1. Zn$_{3}$HgSTe$_{3}$ in R3m, No. 160: SevenNet-l3i5 (machine-learned potential) wavenumber of the lowest-lying optical phonon at the Brillouin zone centre (negative if imaginary) 21.34 1/cm
2. LiBaRh2As2 in P-3m1: r2SCAN As 4p orbital occupancy per atom 3.9, occupied As 4p band centre relative to E$_{F}$ -3.85 eV
3. BiLi$_{3}$O$_{4}$ in P4$_{2}$/mnm, No. 136: r2SCAN average QTAIM atomic volume of Li 3.1 Å³, average QTAIM atomic volume of Bi 12.3 Å³, average QTAIM atomic volume of O 14.7 Å³
4. GaBr2 in C2/m, at 1.5 GPa: rev-vdW-DF2 electron band mass 0.32 mₑ
5. HfMn6GaGe5 in P6mm: r2SCAN modulus of rigidity 97 GPa, tensile modulus 238 GPa
6. SrCu2Zn4 in I4/mmm: r2SCAN g(E$_{F}$) 0.30 per eV per atom
7. Li$_{15}$Si$_{4}$ in I$\bar{4}$3d, No. 220: r2SCAN main component V$_{zz}$ of the EFG tensor at Si -0.35 ×10²¹ V/m², Si quadrupolar asymmetry parameter η$_{Q}$ 0.00
8. AuRh$_{2}$Cr in P4/mmm, No. 123: r2SCAN reflectance (λ = 450 nm) 63 %, reflectance (λ = 550 nm) 73 %, reflectance (λ = 633 nm) 72 %, reflectance (λ = 650 nm) 73 %
9. BiSO$_{3}$F (010) surface in P2$_{1}$/m, No. 11, d$_{slab}$ = 10.6 Å: r2SCAN calculated bandgap energy 3.3 eV
10. Ta2V3Cu in R-3m: PBEsol wavenumber of the lowest-lying optical phonon at the Brillouin zone centre (negative if imaginary) 127.5 1/cm
11. silver monofluoride (AgF) in P6$_{3}$/mmc, No. 194: r2SCAN Ag 4d orbital occupancy per atom 9.9, occupied Ag 4d band center relative to the valence band maximum -1.29 eV, F 2p orbital occupancy per atom 5.7, occupied F 2p band center relative to the valence band maximum -4.13 eV
12. sanguite (potassium trichlorocuprate(II)) in P2$_{1}$/c, No. 14: r²SCAN+U+rVV10 E$_{form}$ -1.4 eV per atom [lab value: formation enthalpy = -667 kJ/mol, or -1.38 eV/atom (single crystal, 298.15 K)]
13. GaPtSc$_{2}$ in P4/mmm, No. 123: r2SCAN second-order elastic constant C$_{11}$ 158 GPa, second-order elastic constant C$_{12}$ 105 GPa, second-order elastic constant C$_{13}$ 82.6 GPa, second-order elastic constant C$_{33}$ 147 GPa, second-order elastic constant C$_{44}$ 65.2 GPa, second-order elastic constant C$_{66}$ 67.4 GPa
14. C$_{10}$H$_{22}$N$_{4}$S$_{2}$ in P2$_{1}$/c, No. 14: r²SCAN+rVV10 shortest C–H distance 1.09 Å, shortest C–N distance 1.18 Å, shortest C–S distance 1.63 Å
15. ordered Mg$_{0.5}$Zn$_{0.5}$Ag$_{3}$ in P4/mmm, No. 123: r2SCAN real part of the relative permittivity at 633 nm -17, imaginary relative permittivity (2nk) at 633 nm 2.3
16. C$_{18}$H$_{24}$CuN$_{6}$O$_{10}$ in P$\bar{1}$, No. 2: r²SCAN+rVV10 N 2p orbital occupancy per atom 3.2, occupied N 2p band center relative to the valence band maximum -5.33 eV, H 1s orbital occupancy per atom 0.5, occupied H 1s band center relative to the valence band maximum -6.84 eV, Cu 3d orbital occupancy per atom 9.2, occupied Cu 3d band center relative to the valence band maximum -2.13 eV